PbF2(110)/AgInSe2(110) junction; r2SCAN+rVV10; work of interfacial separation: 0.616 J/m^2; shortest interatomic distance across the interface: 2.11 Å; interfacial dipole energy: -0.914 eV
SrS(100)/SiC(110) [F-43m] junction; r2SCAN+rVV10; work of interfacial separation: 0.715 J/m^2; shortest interatomic distance across the interface: 2.37 Å; interfacial dipole energy: -2.23 eV
Pm-3m RuAl(100) on Fm-3m TiN(100); r2SCAN+rVV10; work of interfacial separation: 5.40 J/m^2; shortest interatomic distance across the interface: 2.05 Å; work function of RuAl minus that of TiN: 1.46 eV
CdO(100)/ZnSe(110) junction; r2SCAN+rVV10; work of interfacial separation: 0.59 J/m^2; shortest interatomic distance across the interface: 2.01 Å; interfacial dipole energy: -1.60 eV
MgGeP2(001)/Si(100) junction, lattice match 3; r2SCAN+rVV10; work of separation (WoS): 1.76 J/m^2; shortest interatomic distance across the interface: 2.18 Å; dipole at the interface: -0.05 eV
Y5Si3(10-10)/Ni3Sn4(001) junction; r2SCAN+rVV10; work of interfacial separation: 2.43 J/m^2; shortest interatomic distance across the interface: 2.41 Å; work function of Y5Si3 minus that of Ni3Sn4: -1.44 eV
Pnma SnSe(100) on P3121 Te(10-10); r2SCAN+rVV10; work of interfacial separation: 0.35 J/m^2; shortest interatomic distance across the interface: 3.38 Å; interfacial dipole energy: -0.06 eV
Ag(111)/NbTe2(20-1) junction, lattice match 2; r2SCAN+rVV10; work of interfacial separation: 1.04 J/m^2; shortest interatomic distance across the interface: 2.79 Å; work function of Ag minus that of NbTe2: -0.546 eV